| compound | space group | functional | result |
|---|---|---|---|
| tetragonal Pt3ScGe | #99 | PBEsol | cell parameter a 3.898 angstrom; c lattice constant 5.873 angstrom; D_calc 13.08 g cm⁻³; mean nearest-neighbour distance 2.488 angstrom |
| Sn4Ge10SiC | P1 | r²SCAN | cell parameter a 6.992 angstrom; unit-cell parameter b 8.148 angstrom; c lattice constant 8.163 angstrom; D_calc 5.420 g cm⁻³; mean nearest-neighbour distance 2.356 angstrom; shortest C–X distance (X in the first shell) 2.045 angstrom |